DFT results

Sr2GaTcO6 (space group Fm-3m, no. 225) by r²SCAN → volume-specific absorption cross-section σ_abs/V of a small sphere in H₂O (400–700 nm) 1.5 μm²/μm³, volume-specific absorption cross-section σ_abs/V of a small sphere in H₂O (700–1350 nm) 1.4 μm²/μm³
Sc4SbAsTe2 (space group P2/m, no. 10) by r²SCAN → volume-specific absorption cross-section σ_abs/V of a small sphere in H₂O (400–700 nm) 12 μm²/μm³, volume-specific absorption cross-section σ_abs/V of a small sphere in H₂O (700–1350 nm) 9.6 μm²/μm³
K4PdO4 (space group I4/m, no. 87) by r²SCAN → volume-specific absorption cross-section σ_abs/V of a small sphere in H₂O (400–700 nm) 7.9 μm²/μm³, volume-specific absorption cross-section σ_abs/V of a small sphere in H₂O (700–1350 nm) 8.4 μm²/μm³
ScIrCuSn (space group F-43m) by r²SCAN → volume-specific absorption cross-section σ_abs/V of a small sphere in H₂O (400–700 nm) 14 μm²/μm³, volume-specific absorption cross-section σ_abs/V of a small sphere in H₂O (700–1350 nm) 7.7 μm²/μm³
La2Pt3Si (space group Pmm2, no. 25) by r²SCAN → volume-specific absorption cross-section σ_abs/V of a small sphere in H₂O (400–700 nm) 17 μm²/μm³, volume-specific absorption cross-section σ_abs/V of a small sphere in H₂O (700–1350 nm) 6.4 μm²/μm³
LaNiRu (space group Imma, no. 74) by r²SCAN → volume-specific absorption cross-section σ_abs/V of a small sphere in H₂O (400–700 nm) 11 μm²/μm³, volume-specific absorption cross-section σ_abs/V of a small sphere in H₂O (700–1350 nm) 3.7 μm²/μm³
Ag3Sn (space group P-6m2, no. 187) by r²SCAN → volume-specific absorption cross-section σ_abs/V of a small sphere in H₂O (400–700 nm) 13 μm²/μm³, volume-specific absorption cross-section σ_abs/V of a small sphere in H₂O (700–1350 nm) 1.9 μm²/μm³
SrSnP (space group P4/nmm) by r2SCAN+rVV10 → volume-specific absorption cross-section σ_abs/V of a small sphere in H₂O (400–700 nm) 22 μm²/μm³, volume-specific absorption cross-section σ_abs/V of a small sphere in H₂O (700–1350 nm) 11 μm²/μm³
SrAu6Zn6 (space group Immm, no. 71) by r²SCAN → volume-specific absorption cross-section σ_abs/V of a small sphere in H₂O (400–700 nm) 15 μm²/μm³, volume-specific absorption cross-section σ_abs/V of a small sphere in H₂O (700–1350 nm) 2.4 μm²/μm³
Ag4Au4In3 (space group Immm) by r²SCAN → volume-specific absorption cross-section σ_abs/V of a small sphere in H₂O (400–700 nm) 18 μm²/μm³, volume-specific absorption cross-section σ_abs/V of a small sphere in H₂O (700–1350 nm) 1.6 μm²/μm³
ordered LaSe0.5S0.5 (space group R-3m, no. 166) by r2SCAN+rVV10 → volume-specific absorption cross-section σ_abs/V of a small sphere in H₂O (400–700 nm) 39 μm²/μm³, volume-specific absorption cross-section σ_abs/V of a small sphere in H₂O (700–1350 nm) 11 μm²/μm³
MgPtAl (space group P-62m, no. 189) by r²SCAN → volume-specific absorption cross-section σ_abs/V of a small sphere in H₂O (400–700 nm) 17 μm²/μm³, volume-specific absorption cross-section σ_abs/V of a small sphere in H₂O (700–1350 nm) 3.3 μm²/μm³
NbNi9Sn2 (space group P4/mmm, no. 123) by r²SCAN → volume-specific absorption cross-section σ_abs/V of a small sphere in H₂O (400–700 nm) 14 μm²/μm³, volume-specific absorption cross-section σ_abs/V of a small sphere in H₂O (700–1350 nm) 2.9 μm²/μm³
Hf2SiP3 (space group P-4m2, no. 115) by r²SCAN → volume-specific absorption cross-section σ_abs/V of a small sphere in H₂O (400–700 nm) 10 μm²/μm³, volume-specific absorption cross-section σ_abs/V of a small sphere in H₂O (700–1350 nm) 5.7 μm²/μm³
Ni2AuZn8 (space group C2/m, no. 12) by r²SCAN → volume-specific absorption cross-section σ_abs/V of a small sphere in H₂O (400–700 nm) 13 μm²/μm³, volume-specific absorption cross-section σ_abs/V of a small sphere in H₂O (700–1350 nm) 4.0 μm²/μm³
SrCa2Sn9 (space group P4/mmm, no. 123) by r²SCAN → volume-specific absorption cross-section σ_abs/V of a small sphere in H₂O (400–700 nm) 8.9 μm²/μm³, volume-specific absorption cross-section σ_abs/V of a small sphere in H₂O (700–1350 nm) 1.8 μm²/μm³